Simulation summary

FeCaOTe in Cmcm, #63 | PBEsol+DMFT | largest long-lived d-shell local moment in the paramagnetic state: 3.783 μB | maximum equal-time d-shell moment: 3.815 μB
Mg3EuSiN4 in I4_1/a, #88 | r²SCAN shifted to the HSE06 gap | refractive index n (λ → ∞): 2.20 | optical dielectric constant: 4.84 | refractive index at 589 nm: 2.46 | zero-frequency electronic birefringence Δn(0): 0.051 | Δn(589 nm): 0.294 | direct absorption onset at α = 1 μm⁻¹: 2.26 eV
C26H10N4Se4 in P-1 | SevenNet-0+D3(BJ) (machine-learned potential) (remark: without LO-TO splitting) | highest phonon wavenumber at q = 0 (without LO–TO splitting): 3309 cm^-1
Y2ZrPd9 intermetallic in P4/mmm, #123 | r²SCAN | main component Vzz of the EFG tensor at Zr: -0.73 ×10²¹ V/m² | asymmetry parameter η of the Zr EFG tensor: 0.00 | Zr quadrupolar coupling magnitude: 3.10 MHz | highest nuclear quadrupole resonance frequency of zirconium: 0.931 MHz
cesium calcium rhodium fluoride CsCaRhF6 in Imma, #74 | r²SCAN | hole effective mass along the a axis: 1.6 m_0
lithium chromium hafnium sulfide Li2CrHfS4 in P2/m, #10 | r²SCAN | average partial charge on lithium by Bader partitioning: 0.91 e | average partial charge on chromium by Bader partitioning: 1.26 e | average partial charge on hafnium by Bader partitioning: 2.24 e | average partial charge on sulfur by Bader partitioning: -1.33 e
Mg2Au intermetallic in P6_222, #180 | r²SCAN | hyperbolic bandwidth: 0.00 eV | chroma C*: 2 | color coordinate L*: 93 | a* value: -1 | CIE 1976 colour parameter b*: 2 | smallest principal value of ħω_p: 5.79 eV
ordered WSe1.5Te0.5 in P2/m, #10 | r²SCAN+D3(BJ) | average electron effective mass: 0.50 m_0